{"compound": "TiNi5", "space_group": "Cmmm", "method": "HSE06 hybrid DFT", "unit cell volume [Å³]": 132.7, "number of atoms in the cell": 12}
{"compound": "tetragonal Cu₂RhPt", "space_group": "I4̄m2", "method": "MACE-MPA-0 (machine-learned potential)", "unit cell volume (8 atoms) [Å³]": 108.2}
{"compound": "cubic FeCaSrBaO₆", "space_group": "F4̄3m", "method": "PET-OMat-S (machine-learned potential)", "cell volume [Å³]": 560.7, "number of formula units Z": 4}
{"compound": "B1 AgBr", "method": "revPBE", "unit cell volume (Z = 4) [Å³]": 214.4}
{"compound": "trigonal NbTaCN", "space_group": "P3m1", "method": "DFT-LDA", "cell volume V [Å³]": 43.57, "number of formula units Z": 1}
{"compound": "rhombohedral GaGeTe", "space_group": "R3̄m", "method": "r2SCAN+rVV10", "volume of the unit cell (hexagonal axes) [Å³]": 498.2, "number of atoms in the cell": 18}
{"compound": "trigonal Ga₃Au₂", "space_group": "P3̄m1", "method": "r2SCAN+rVV10", "unit cell volume [Å³]": 93.10, "number of formula units Z": 1}
{"compound": "CdBr2", "space_group": "Fm-3m", "method": "HSE06 hybrid DFT", "unit cell volume [Å³]": 335.6, "number of atoms in the cell": 12, "volume per atom [Å³]": 27.97}